Calculated properties

Within r²SCAN, Nb3W2Mo4 (space group P-3m1) is found to have a cell volume V (9 atoms) of 147.2 Å³.
Within GGA-PBEsol, Bi$_2$LuLa (space group P4/mmm) is found to have a conventional cell volume (4 atoms) of 128.9 Å³.